ZrAg4S4 in I-42m by r²SCAN => energy separation ΔE to the next valence band 0.06 eV
BeTlKCl4 in P21/m by r²SCAN+rVV10 => energy separation ΔE to the next valence band 0.00 eV
NbTl2CsBr8 in P2/m by r²SCAN+rVV10 => energy separation ΔE to the next valence band 0.56 eV
NbRb3F8 in P63mc by r²SCAN => energy separation ΔE to the next valence band 0.28 eV
SnMgCaCl6 in P-31c by r²SCAN+rVV10 => energy separation ΔE to the next valence band 0.61 eV
RbGeH2 in C2 by r²SCAN+rVV10 => energy separation ΔE to the next valence band 0.68 eV
Ta2Sr4O9 in Pbcn by r²SCAN => energy separation ΔE to the next valence band 0.00 eV
Cu5Rb3O4 in P21/c by r²SCAN => energy separation ΔE to the next valence band 0.00 eV
C18H18ClNOS in P-1 by r²SCAN+rVV10 => energy separation ΔE to the next valence band 0.09 eV
LiPbYS3 in C2/m by r²SCAN => energy separation ΔE to the next valence band 0.50 eV
SrSbS2I in P21/m by r²SCAN+rVV10 => energy separation ΔE to the next valence band 0.22 eV
C11H14OS in P-1 by r²SCAN+rVV10 => energy separation ΔE to the next valence band 0.44 eV
TaLi5O5 in C2/m by r²SCAN => energy separation ΔE to the next valence band 0.05 eV
C11H7ClO3 in P-1 by r²SCAN+rVV10 => energy separation ΔE to the next valence band 0.01 eV
barium metaborate in Pbcn by r²SCAN => energy separation ΔE to the next valence band 0.00 eV
AcLa2Tl3S6 in C2/m by r²SCAN+rVV10 => energy separation ΔE to the next valence band 0.93 eV
Si2SeS3 in Cm by r²SCAN+rVV10 => energy separation ΔE to the next valence band 0.75 eV
Sr2PaScBi4 in P2/m by r²SCAN+rVV10 => energy separation ΔE to the next valence band 0.00 eV
Y5La11O24 in C2 by r²SCAN => energy separation ΔE to the next valence band 0.07 eV
ThKCl5 in C2/c by r²SCAN+rVV10 => energy separation ΔE to the next valence band 0.00 eV
Pb3SrCs4F12 in Im-3m by r²SCAN => energy separation ΔE to the next valence band 1.41 eV
W4LaNa5O16 in I41/a by r²SCAN => energy separation ΔE to the next valence band 0.00 eV
ZrLi2Se2S in Immm by r²SCAN => energy separation ΔE to the next valence band 0.09 eV
PtPbF6 in R-3m by r²SCAN => energy separation ΔE to the next valence band 0.10 eV